| Crystal | Symmetry | Theory | Remark | Result |
|---|---|---|---|---|
| rhombohedral BaPdZn₂ | R3̄m | PET-OMAD-S (machine-learned potential) | - | cell volume (hexagonal axes) 280.4 Å³; number of formula units Z 3; volume per atom 23.36 Å³ |
| YScO3 | Pm-3m | MACE-MPA-0 (machine-learned potential) | - | volume of the conventional unit cell (5 atoms) 64.86 Å³ |
| tetragonal LaMg₂Ge₂ | P4/mmm | r²SCAN | - | unit-cell volume 112.2 Å³; number of formula units Z 1 |
| SrMgPd | Pnma | PBE | - | cell volume V (Z = 4) 304.4 Å³ |
| hcp Hf | P63/mmc | r²SCAN | - | unit cell volume 44.70 Å³; number of atoms in the cell 2 |
| Bi2Se2S | Pnma | r2SCAN+rVV10 | - | volume of the unit cell 550.6 Å³; number of atoms in the cell 20; volume per atom 27.53 Å³ |
| orthorhombic Ga₄P₃As | Amm2 | LDA | - | volume of the unit cell 325.0 Å³; number of formula units Z 2; volume per atom 20.31 Å³ |
| cubic Sn₃C₅ | P4̄3m | LDA | - | unit cell volume 98.63 Å³; number of atoms in the cell 8; volume per atom 12.33 Å³ |
| scheelite hafnium germanate | - | B3LYP | - | conventional cell volume 254.2 Å³; number of atoms in the cell 24 |
| monoclinic C₁₄H₂₄Pb₂ | C2/m | PET-OMAD-S+D3(BJ) (machine-learned potential) | - | unit cell volume 825.5 Å³; number of atoms in the cell 80; volume per atom 10.32 Å³ |
| monoclinic Np₂Pt₃Si₄ | P2₁/c | r²SCAN | - | volume of the conventional unit cell (18 atoms) 320.6 Å³ |
| CrPd3Au2 | Cmmm | r²SCAN | - | unit cell volume 188.4 Å³; number of formula units Z 2 |
| monoclinic Cu₂AlS₃ | Cm | r²SCAN | - | conventional cell volume 217.3 Å³; number of formula units Z 2 |
| PdNi | Pmmn | PBE | - | unit cell volume (Z = 2) 53.14 Å³ |
| Cr5CoGa3 | I4mm | r²SCAN | - | cell volume (Z = 2) 238.5 Å³ |
| monoclinic TlBiTeSe | C2/m | rev-vdW-DF2 | - | unit cell volume (Z = 4) 528.9 Å³ |
| chalcopyrite silver gallium selenide | - | WC | - | volume of the unit cell 392.0 Å³; number of formula units Z 4 |
| skutterudite CoAs3 | Im-3 | AM05 | - | cell volume (32 atoms) 539.2 Å³ |
| tetragonal Re₂AuGa | P4/mmm | r²SCAN | - | conventional cell volume 59.76 Å³; number of formula units Z 1 |
| orthorhombic CoCuAl₂ | Cmme | MACE-MPA-0 (machine-learned potential) | - | unit-cell volume 197.9 Å³; number of formula units Z 4 |
| rhombohedral sodium yttrium sulfide (NaYS₂) | R3̄m | PBEsol | - | cell volume (hexagonal axes) 265.2 Å³; number of atoms in the cell 12 |
| tetragonal Zn₅Ag | P4/mmm | HISS | - | volume of the unit cell 90.99 Å³; number of atoms in the cell 6 |
| orthorhombic RbNp₂Cl₇ | Cmmm | r2SCAN+rVV10 | - | unit cell volume 653.2 Å³; number of formula units Z 2 |
| rhombohedral PdNiCl₆ | R3̄ | PBE0 | not the ground state | cell volume V (hexagonal axes, 24 atoms) 498.2 Å³; volume per atom 20.76 Å³ |